First-principles data

Compound; Symmetry; System; Theory; Remark; Result
Mg₃VI₈; #166; -; r2SCAN+U+rVV10; -; separation of the two highest valence bands in the VBM spin channel 0.00 eV
ZnAl2SnO6; R3; -; LDA; -; CBM effective mass 0.33 m0
KCoUSe3; Cmcm; -; r2SCAN+rVV10 shifted to the HSE06 gap; -; "index of refraction along a at a wavelength of 589 nm 2.99; index of refraction along b at a wavelength of 589 nm 2.55; refractive index along the c axis at 589 nm 4.06"
Mg₅Zn; #38; (100) in-plane biaxial strain of +3%, no out-of-plane cell relaxation; r2SCAN; -; "average nearest-neighbour interatomic distance 3.071 angstrom; shortest bond length from Mg to its first coordination sphere 3.046 angstrom; largest Mg–ligand distance in the first coordination shell 3.388 angstrom"
Y3RuPt2; P4/mmm; -; r2SCAN; -; "N_4d(E_F) of Y in states/(eV·Y atom) 0.37; N_4d(E_F) of Ru in states/(eV·Ru atom) 0.34; N_5d(E_F) of Pt in states/(eV·Pt atom) 0.18"
Sc₃Sb₂Se; #71; -; r2SCAN+rVV10; -; "equilibrium crystal shape (ECS) elongation 1.01; flatness of the Wulff polyhedron 1.01; mean surface energy of the equilibrium morphology 0.69 J/m^2; ΔE_f (5 nm particle) -1.216 eV per atom; Wadell sphericity of the Wulff polyhedron 0.81"
CrPd₁₂Au₃; #123; -; r2SCAN; -; "Cr-site μ_spin magnitude (incl. SOC) 3.27 μB; Pd-site μ_spin magnitude (incl. SOC) 0.00 μB; total spin magnetic moment with spin-orbit coupling 0.00 μB per formula unit"
K2Tl(CO3)2; C2/m; -; r2SCAN; -; "electric field gradient V_zz at K 1.12 ×10²¹ V/m²; potassium electric field gradient (EFG) asymmetry parameter 0.63; magnitude of the K quadrupole coupling constant 1.63 MHz; frequency of the uppermost K NQR line 0.865 MHz; electric field gradient V_zz at Tl 30.0 ×10²¹ V/m²; thallium electric field gradient (EFG) asymmetry parameter 0.26"
ordered Ga₀.₇₅Al₀.₂₅P; #121; Gaᵢ center; r2SCAN with HSE06 band edges; -; "(+/0) donor level above the valence band 2.24 eV; (+/0) donor level below the conduction band 0.04 eV"
B4C; Cm; -; r2SCAN; of the electrons alone, at long wavelengths; birefringence Δn 0.0375
Sr₃Er₂Ru₁₂O₃₆; #6; -; r2SCAN; -; V/N 12.2 A^3/atom
TaB₂/ZnO (0001̄) Schottky junction; -; -; r2SCAN; -; interfacial energy σ -0.85 J/m^2
LiBaIrF₆; #149; -; r2SCAN; -; "lithium electric field gradient (EFG) asymmetry parameter 0.00; electric field gradient V_zz at Ba -13.1 ×10²¹ V/m²; barium electric field gradient (EFG) asymmetry parameter 0.00"
C₄H₄CoN₂O₆V₂; #15; -; r2SCAN+rVV10; -; "ω_max 3213 1/cm; centroid of the phonon DOS 801 1/cm; Debye temperature from the mean phonon frequency 1537 K; maximum phonon gap width Δω_max 1576 1/cm; vibrational zero-point energy 149.0 meV/atom; constant-volume specific heat (Cv, 298 K) 0.736 J/g·K"
Al5P2AsSb2; Cc; -; HSE06; -; calculated E_g 1.55 eV
V₅MnFe₄; #123; -; PBEsol; -; "length of lattice vector a 2.839 angstrom; cell parameter along the c axis 14.17 angstrom; volumetric mass density 7.752 g/cc; average nearest-neighbour interatomic distance 2.453 angstrom"